Simulation summary

Formula, Space group, Functional, Remark, Result
orthorhombic O13 Re2 S2, #32, r2SCAN+rVV10, -, single-crystal elastic constant C44 21.2 GPa; single-crystal elastic constant C55 15.9 GPa; single-crystal elastic constant C66 40.1 GPa
triclinic In2 S3 Te1 Zn1, #1, r2SCAN+rVV10, -, single-crystal elastic constant C44 29.0 GPa; single-crystal elastic constant C55 28.4 GPa; single-crystal elastic constant C66 32.0 GPa; single-crystal elastic constant C14 0.9 GPa; single-crystal elastic constant C15 -5.4 GPa; single-crystal elastic constant C16 5.0 GPa
LaBiIn2Te4, P2/m, r2SCAN+rVV10, -, single-crystal elastic constant C44 31.2 GPa; single-crystal elastic constant C55 31.3 GPa; single-crystal elastic constant C66 21.1 GPa; single-crystal elastic constant C15 -16.0 GPa; single-crystal elastic constant C25 16.2 GPa; single-crystal elastic constant C35 1.1 GPa
monoclinic Co1 Ir1 Sn2 Ta2, #6, DFT (r2SCAN), -, single-crystal elastic constant C11 300 GPa; single-crystal elastic constant C12 131 GPa; single-crystal elastic constant C13 131 GPa; single-crystal elastic constant C22 296 GPa; single-crystal elastic constant C23 129 GPa; single-crystal elastic constant C33 301 GPa
monoclinic Ba1 Ga2 Ge2 O8, #15, DFT (r2SCAN), -, single-crystal elastic constant C11 121 GPa; single-crystal elastic constant C12 40.2 GPa; single-crystal elastic constant C13 60.8 GPa; single-crystal elastic constant C22 145 GPa; single-crystal elastic constant C23 47.1 GPa; single-crystal elastic constant C33 102 GPa
orthorhombic Ga2 La1 O6 Y1, #26, DFT (r2SCAN), -, single-crystal elastic constant C11 288 GPa; single-crystal elastic constant C12 145 GPa; single-crystal elastic constant C13 136 GPa; single-crystal elastic constant C22 324 GPa; single-crystal elastic constant C23 130 GPa; single-crystal elastic constant C33 276 GPa
hexagonal C2 Nb4 S1 Zn1, #187, DFT (r2SCAN), -, single-crystal elastic constant C11 329 GPa; single-crystal elastic constant C12 85.4 GPa; single-crystal elastic constant C13 133 GPa; single-crystal elastic constant C33 243 GPa; single-crystal elastic constant C44 117 GPa
orthorhombic Ag2 As1 Ba1 S4, #23, r2SCAN+rVV10, elastically unstable, single-crystal elastic constant C11 87.1 GPa; single-crystal elastic constant C12 45.2 GPa; single-crystal elastic constant C13 34.4 GPa; single-crystal elastic constant C22 58.9 GPa; single-crystal elastic constant C23 27.7 GPa; single-crystal elastic constant C33 53.6 GPa
tetragonal Cr1 Cu2 S4, #121, r2SCAN+rVV10 and r2SCAN, -, single-crystal elastic constant C11 122 GPa; single-crystal elastic constant C12 20.0 GPa; single-crystal elastic constant C13 13.9 GPa; single-crystal elastic constant C33 32.8 GPa; single-crystal elastic constant C44 13.0 GPa; single-crystal elastic constant C66 24.1 GPa
monoclinic Ag4 Ca3 Mg7, #12, DFT (r2SCAN), -, single-crystal elastic constant C11 63.7 GPa; single-crystal elastic constant C12 38.8 GPa; single-crystal elastic constant C13 22.6 GPa; single-crystal elastic constant C22 52.4 GPa; single-crystal elastic constant C23 44.5 GPa; single-crystal elastic constant C33 59.9 GPa
monoclinic C4H14O8P2Zn, #15, r2SCAN+rVV10, -, single-crystal elastic constant C11 82.2 GPa; single-crystal elastic constant C12 20.8 GPa; single-crystal elastic constant C13 10.0 GPa; single-crystal elastic constant C22 20.5 GPa; single-crystal elastic constant C23 15.3 GPa; single-crystal elastic constant C33 29.7 GPa
monoclinic Hf4 Pd3 Rh1, #6, DFT (r2SCAN), -, single-crystal elastic constant C11 216 GPa; single-crystal elastic constant C12 155 GPa; single-crystal elastic constant C13 151 GPa; single-crystal elastic constant C22 240 GPa; single-crystal elastic constant C23 132 GPa; single-crystal elastic constant C33 153 GPa